{"compound": "tetragonal Cr2Pt9Sb", "space_group": "P4/mmm, tetragonal", "method": "r²SCAN", "E_hull [meV per atom]": 36, "atomization energy per atom [eV atom⁻¹]": 5.33, "D(EF) [per eV per atom]": 1.00, "band value of the electronic specific heat coefficient [mJ/(mol K²)]": 28.2, "density ρ [g/cc]": 17.78, "formation energy per atom including spin-orbit coupling [eV atom⁻¹]": -0.256}
{"compound": "monoclinic C8H4Cl2CuN2S4", "space_group": "C2/m, monoclinic", "method": "r²SCAN+rVV10", "E_hull [meV per atom]": 301, "atomization energy per atom [eV atom⁻¹]": 4.72, "D(EF) [per eV per atom]": 0.21, "band value of the electronic specific heat coefficient [mJ/(mol K²)]": 10.3, "density ρ [g/cc]": 2.22}
{"compound": "orthorhombic CaZn2In", "space_group": "Pmma, orthorhombic", "method": "r²SCAN", "E_hull [meV per atom]": 33, "atomization energy per atom [eV atom⁻¹]": 2.22, "D(EF) [per eV per atom]": 0.33, "band value of the electronic specific heat coefficient [mJ/(mol K²)]": 3.12, "density ρ [g/cc]": 5.69}
{"compound": "cubic YPdCu4", "space_group": "F-43m, cubic", "method": "r²SCAN", "E_hull [meV per atom]": 0.0, "atomization energy per atom [eV atom⁻¹]": 4.32, "D(EF) [per eV per atom]": 0.65, "band value of the electronic specific heat coefficient [mJ/(mol K²)]": 9.18, "density ρ [g/cc]": 8.65}